## SrFe₁₂B₆ in R3̄m, #166
r2SCAN results
formation energy relative to the convex hull: 119 meV per atom
atomisation energy per atom: 5.11 eV atom⁻¹
density of states at the Fermi level: 0.51 per eV per atom
Sommerfeld constant without mass enhancement: 22.6 mJ/(mol K²)
crystal density: 6.67 g cm⁻³

## delta-chromium (Cr)
r2SCAN results
formation energy relative to the convex hull: 355 meV per atom
atomisation energy per atom: 3.13 eV atom⁻¹
density of states at the Fermi level: 0.46 per eV per atom
Sommerfeld constant without mass enhancement: 1.08 mJ/(mol K²)
crystal density: 7.54 g cm⁻³
measured: density = 7.152 g/cm³ (Cr3Si type); Cr (Im-3m): cohesive energy = 397.2 kJ/mol; Cr (bcc, Im-3m): Sommerfeld coefficient = 1.4 mJ/(mol K²)

## Sc2Ni9In in R-3m
r2SCAN results
formation energy relative to the convex hull: 68 meV per atom
atomisation energy per atom: 4.63 eV atom⁻¹
density of states at the Fermi level: 0.82 per eV per atom
Sommerfeld constant without mass enhancement: 23.2 mJ/(mol K²)
crystal density: 7.85 g cm⁻³

## Fe₅Ga₂Si in I4/mmm, #139
r2SCAN results
formation energy relative to the convex hull: 46 meV per atom
atomisation energy per atom: 4.33 eV atom⁻¹
density of states at the Fermi level: 0.54 per eV per atom
Sommerfeld constant without mass enhancement: 10.24 mJ/(mol K²)
crystal density: 7.58 g cm⁻³